Task: estimate the r²SCAN result for LiGaSn (space group P63mc, hexagonal).
Answer: unit cell volume (6 atoms) 125.2 Å³

Task: estimate the GGA-PBEsol result for SrZn4Cu (space group Cmmm).
Answer: cell volume (Z = 2) 207.5 Å³

Q: What does PET-OMAD-S (machine-learned potential) give for CsSnBrI2 perovskite (space group P4/mmm)?
A: The cell volume is 215.9 Å³, the number of atoms in the cell is 5 and the volume per atom is 43.19 Å³.

Task: estimate the r²SCAN result for Th2Rh2Pb (space group Cmmm).
Answer: cell volume V 243.1 Å³ and number of formula units Z 2

Task: estimate the r2SCAN+rVV10 result for Rb2AgSbCl6 (space group Fm-3m, cubic).
Answer: unit cell volume 1172 Å³ and number of formula units Z 4

Task: estimate the r²SCAN result for Ti2VSi3 (space group Amm2).
Answer: cell volume 166.2 Å³ and number of atoms in the cell 12

Task: estimate the r2SCAN+rVV10 result for PbCd2I6 (space group R-3, rhombohedral).
Answer: volume of the conventional unit cell (hexagonal axes, Z = 3) 1029 Å³

Task: estimate the r²SCAN result for YHf2Rh3 (space group P4/mmm).
Answer: unit cell volume (Z = 1) 109.8 Å³

Task: estimate the PET-OMat-S (machine-learned potential) result for La4NiAl3 (space group Pmm2, orthorhombic).
Answer: volume of the conventional unit cell (Z = 1) 220.2 Å³ and volume per atom 27.52 Å³

Q: What does PET-MAD-S 1.6 (machine-learned potential) give for Ca2AlGaN2 (space group P4mm)?
A: The unit-cell volume is 95.18 Å³ and the number of formula units Z is 1.

Task: estimate the r2SCAN+rVV10 result for In4Nb3O6 (space group P21/m, monoclinic).
Answer: cell volume V (Z = 2) 385.8 Å³

Q: What does PET-OMAD-S (machine-learned potential) give for CsCdBr3 (space group P63/mmc, hexagonal)?
A: The unit cell volume (Z = 2) is 336.5 Å³ and the volume per atom is 33.65 Å³.

Q: What does HSE give for GdCd4O(BO3)3 (space group Cm, monoclinic)?
A: The volume of the unit cell is 435.2 Å³ and the number of formula units Z is 2.

Task: estimate the r2SCAN+SOC result for YPd2ZnGa2 (space group P-3m1, trigonal).
Answer: unit cell volume (6 atoms) 105.6 Å³

Task: estimate the r²SCAN result for Li3AgH (space group Pm-3m).
Answer: unit cell volume 64.35 Å³, number of formula units Z 1 and volume per atom 12.87 Å³

Task: estimate the r²SCAN result for SrAsP2 (space group C2/m).
Answer: conventional cell volume 373.6 Å³, number of atoms in the cell 16 and volume per atom 23.35 Å³